C₁₀H₁₀N₄O₂S₂ (P1̄) by r²SCAN+rVV10 -> average Bader charge of C 0.24 e, average Bader charge of H 0.14 e, average Bader charge of O -1.22 e, average Bader charge of N -0.46 e, average Bader charge of S 0.22 e
Ga₄AuPdY₂ (Amm2) by r2SCAN meta-GGA -> average Bader charge of Y 1.68 e, average Bader charge of Pd -1.16 e, average Bader charge of Au -1.42 e, average Bader charge of Ga -0.19 e
Ga₂CuMg₃Gd₃ (P6̄2m) by r2SCAN meta-GGA -> average Bader charge of Gd 1.30 e, average Bader charge of Mg 1.29 e, average Bader charge of Cu -2.98 e, average Bader charge of Ga -2.40 e
AlMoP (I4mm) by r2SCAN meta-GGA -> average Bader charge of Mo -0.54 e, average Bader charge of Al 1.75 e, average Bader charge of P -1.20 e
La5N4F (Immm) by r2SCAN meta-GGA -> average Bader charge of La 1.65 e, average Bader charge of N -1.84 e, average Bader charge of F -0.89 e
Ba2Pt4Zn3Ga (P-4m2) by r2SCAN meta-GGA -> average Bader charge of Ba 1.31 e, average Bader charge of Pt -1.06 e, average Bader charge of Zn 0.38 e, average Bader charge of Ga 0.49 e
AlEuF₅ (Immm) by r2SCAN meta-GGA -> average Bader charge of Eu 1.73 e, average Bader charge of Al 2.65 e, average Bader charge of F -0.88 e
iron orthovanadate-II by r²SCAN+U -> average Bader charge of Fe 2.00 e, average Bader charge of V 2.29 e, average Bader charge of O -1.07 e